DFT results

r2SCAN gives FeB-type HfSi (2 1 0) (remark: on (210), next to Hf) an activation barrier Ea for H2(ads) dissociation calculated with the r2SCAN functional of 0.58 eV, an Ea(H2(g) dissociative adsorption, r2SCAN) of 0.208 eV and an ETS(H2 dissociation, r²SCAN) of 0.21 eV.
r2SCAN gives CuScZrSe4 in Imma (calculated at 300 K) a frequency at which the normalised accumulated lattice thermal conductivity for 100 nm crystallites reaches 50% of 46 cm^-1 and a frequency at which the normalised accumulated lattice thermal conductivity for 100 nm crystallites reaches 90% of 141 cm^-1.
r2SCAN predicts that TiPH in P-6m2 has a Ti 3d PDOS per atom integrated over occupied states of 3.0, a band center ε_3d − EF of occupied Ti states of -3.01 eV, a P 3p PDOS per atom integrated over occupied states of 3.7, a band center ε_3p − EF of occupied P states of -3.28 eV, a H 1s PDOS per atom integrated over occupied states of 1.1 and a band center ε_1s − EF of occupied H states of -5.62 eV.
LDA predicts that Sc2TaNbGe2 (0 0 1) in P-4m2 (7.4 Å thick film) has a calculated Eg of 0.00 eV.
r2SCAN+SOC gives holes in MgGaAlS4 in I-4 a Seebeck coefficient at 900 K and a carrier concentration of 1e+18 cm⁻³ of 872 μV/K, a Seebeck coefficient at 900 K and a carrier concentration of 1e+19 cm⁻³ of 674 μV/K, a Seebeck coefficient at 900 K and a carrier concentration of 1e+20 cm⁻³ of 475 μV/K and a Seebeck coefficient at 900 K and a carrier concentration of 1e+21 cm⁻³ of 276 μV/K.
r2SCAN+rVV10 predicts that Ca5Se4S in Immm (remark: without LO-TO splitting) has a highest-frequency Γ mode without LO–TO splitting of 272 cm^-1.
HSE06 predicts that KNaThF6 in P-3 has a high-frequency dielectric constant of 2.15, a refractive index (RI) of 1.46, a birefringence Δn of 0.004, a normal-incidence reflectance below the band gap of 0.036 and an αel of 8.88 Å³ per formula unit.
r2SCAN predicts that Rh5Ga4Ge in P4/mmm has a second-order elastic constant C11 of 321 GPa, a second-order elastic constant C12 of 108 GPa, a second-order elastic constant C13 of 191 GPa, a second-order elastic constant C33 of 235 GPa, a second-order elastic constant C44 of 62.1 GPa and a second-order elastic constant C66 of 58.6 GPa.
PBEsol+SOC gives half-Heusler MgAuSn in F-43m a Drude plasma energy of 6.3 eV, an rms Fermi velocity √⟨v_F²⟩ of 0.98 ×10⁶ m/s, a logarithmic average phonon frequency ω_log of 12 meV, a root-mean-square phonon energy ħω_2 weighted by electron–phonon coupling of 16 meV, an EPC constant λ × second moment of the phonon energy ⟨ω²⟩ of 79 meV² and a phonon energy ħω where cumulative λ(ω) reaches λ/2 of 15 meV.
r2SCAN gives LaRhCuAl2 in P4/nmm an electric field gradient (EFG) Vzz at lanthanum nuclei of -1.81 ×10²¹ V/m², a quadrupole asymmetry parameter for lanthanum of 0.00, a magnitude of e²qQ/h at the La site of 9.00 MHz, a highest NQR transition frequency for La of 1.93 MHz, an electric field gradient (EFG) Vzz at rhodium nuclei of 9.07 ×10²¹ V/m² and a quadrupole asymmetry parameter for rhodium of 0.00.
HSE06 predicts that Cu4CdHgCl8 in Amm2 has a density ρ of 4.065 g/cm^3, a mean nearest-neighbor separation of 2.377 Å, an a of 7.752 Å, a unit-cell parameter b of 7.753 Å, a c-axis length of 11.57 Å and an average of the 3 shortest interatomic distances from the Cl site of 2.409 Å.
r2SCAN predicts that NbVIrPt in Pmmm has a Pt 5d PDOS per atom integrated over occupied states of 8.8 and a band center ε_5d − EF of occupied Pt states of -4.36 eV.
r2SCAN+U predicts that Ta2VO6 in C2/m (calculated at 600 K) has a lattice thermal conductivity of 2.8 W/(m·K), a kL (no isotope scattering) of 2.8 W/(m·K), a lattice thermal conductivity of a polycrystal with 100 nm grains of 2.3 W/(m·K), a lattice component of thermal diffusivity of 0.93 mm²/s, a constant-volume heat capacity of 3.03 MJ/(m³ K) and a heat-capacity-weighted mean anharmonic linewidth relative to frequency (%) of 6.9.
r2SCAN+U predicts that BiNiPuO6 in P-31c has an effective mass of electrons of 3.20 m_0.
r2SCAN predicts that Sr2ScTaO6 in P21/c has a calculated SOC-corrected minimum direct gap of 3.99 eV.
r2SCAN predicts that Ba2PrSbO6 in Fm-3m has an n-type DOS effective mass of 0.39 m_0, an effective density of states in the conduction band at 300 K of 6.1e+18 cm⁻³, an energy distance from the lowest conduction band to the next of 0.14 eV, a hole effective mass of 2.5 m_0, a valence-band density-of-states effective mass of 8.1 m_0 and a NV (300 K) of 5.8e+20 cm⁻³.